## lanthanum niobium sulfide La3NbS5 in P6_3/mcm
r²SCAN+rVV10 results
unit cell volume: 399.8 Å³
number of atoms in the cell: 18